With DFT-r2SCAN, we obtain for SmMo2SbO9 [C2/c] a zz component of the Sb electric-field-gradient tensor in its principal axis system of -40.0 ×10²¹ V/m², an EFG asymmetry parameter η at the Sb site of 0.04, a magnitude of C_Q(Sb) of 525 MHz and a highest pure quadrupole resonance frequency of antimony of 157 MHz. Calculations on Ga2InLa5 [I4/mcm, No. 140] with DFT-r2SCAN yield a La-5d N(E_F) per eV per La atom of 1.08, a La-4f N(E_F) per eV per La atom of 0.10, an In-5s N(E_F) per eV per In atom of 0.022, an In-5p N(E_F) per eV per In atom of 0.30, a Ga-4s N(E_F) per eV per Ga atom of 0.033 and a Ga-4p N(E_F) per eV per Ga atom of 0.48. Calculations on Fe3CoPt4 [Pmma] with DFT-r2SCAN yield a DOS at E_F with SOC of 0.63 per eV per atom and an E_coh (SOC) of 5.16 eV per atom. With r²SCAN+rVV10, we obtain for MnSbS2Cl [Pnma] a zz component of the Mn electric-field-gradient tensor in its principal axis system of -2.04 ×10²¹ V/m², an EFG asymmetry parameter η at the Mn site of 0.82, a magnitude of C_Q(Mn) of 16.3 MHz, a highest pure quadrupole resonance frequency of manganese of 4.43 MHz, a zz component of the Sb electric-field-gradient tensor in its principal axis system of -20.8 ×10²¹ V/m² and an EFG asymmetry parameter η at the Sb site of 0.09.